Calculated properties

Q: What does r2SCAN give for FeIrB (#43)?
A: The conventional cell volume is 560.2 Å³ and the number of formula units Z is 16.

Q: What does r2SCAN give for NaHf2N3 (#164)?
A: The conventional cell volume (6 atoms) is 75.48 Å³.

Task: estimate the r2SCAN result for Hf2Cu2Ga3 (#63).
Answer: conventional cell volume (28 atoms) 445.5 Å³

Q: What does EAM (force field) give for W7Ta (P-4m2)?
A: The conventional cell volume (8 atoms) is 134.5 Å³ and the volume per atom is 16.81 Å³.

Q: What does GFN1-xTB (tight binding) give for In2PAs (P-4m2)?
A: The conventional cell volume is 109.0 Å³ and the number of atoms in the cell is 4.

Task: estimate the r2SCAN result for CaTi2Pt2 (#139).
Answer: conventional cell volume (Z = 2) 200.8 Å³

Q: What does r2SCAN give for Sc2InSn2 (#127)?
A: The conventional cell volume is 238.6 Å³ and the number of formula units Z is 2.

Task: estimate the r2SCAN result for Ba2Ag2ZnO2Se2 (#139).
Answer: conventional cell volume 362.0 Å³ and number of atoms in the cell 18

Q: What does SevenNet-0 (machine-learned potential) give for Hf3TiO8 (Pmm2)?
A: The conventional cell volume is 133.2 Å³ and the number of atoms in the cell is 12.

Task: estimate the r2SCAN+rVV10 result for Pt5AgP (#123).
Answer: conventional cell volume (Z = 1) 107.5 Å³ and volume per atom 15.36 Å³

Task: estimate the r2SCAN result for Na5SiAs3 (#14).
Answer: conventional cell volume (36 atoms) 816.5 Å³

Task: estimate the PBE+D3(BJ) result for Pt3TeSe5 (#156).
Answer: conventional cell volume 183.4 Å³ and number of atoms in the cell 9

Q: What does optPBE-vdW give for MgCuIn (F-43m)?
A: The conventional cell volume (12 atoms) is 250.0 Å³.

Q: What does HSE06 give for CuMnBiSe3 (#11) (remark: not the ground state)?
A: The conventional cell volume is 274.7 Å³ and the number of atoms in the cell is 12.

Task: estimate the r2SCAN result for Mg4NiSi (#64).
Answer: conventional cell volume 952.3 Å³ and number of formula units Z 8

Task: estimate the WC result for TiPd2 (#139).
Answer: conventional cell volume (6 atoms) 89.88 Å³

Q: What does PBEsol give for NaPbRhH6 (#216)?
A: The conventional cell volume (Z = 4) is 393.3 Å³ and the volume per atom is 10.93 Å³.

Task: estimate the r2SCAN result for CoAlO3 (R-3).
Answer: conventional cell volume (hexagonal axes, 30 atoms) 255.6 Å³ and volume per atom 8.520 Å³

Q: What does SevenNet-0+D3(BJ) (machine-learned potential) give for As2Se3 (#12)?
A: The conventional cell volume is 463.9 Å³ and the number of atoms in the cell is 20.

Q: What does r2SCAN+rVV10 give for C10H19Cl2N5O2 (#4)?
A: The conventional cell volume is 725.0 Å³, the number of atoms in the cell is 76 and the volume per atom is 9.540 Å³.

Task: estimate the PBEsol result for Zr2NbC2N (P-3m1).
Answer: conventional cell volume 70.99 Å³, number of formula units Z 1 and volume per atom 11.83 Å³

Q: What does SevenNet-0+D3(BJ) (machine-learned potential) give for Sb2Ti4O11 (C2/m)?
A: The conventional cell volume is 410.2 Å³, the number of atoms in the cell is 34 and the volume per atom is 12.06 Å³.

Task: estimate the PBEsol result for NaCl.
Answer: conventional cell volume 176.6 Å³, number of atoms in the cell 8 and volume per atom 22.08 Å³

Q: What does r2SCAN+U give for La3YCr4O16 (#1)?
A: The conventional cell volume (24 atoms) is 348.5 Å³.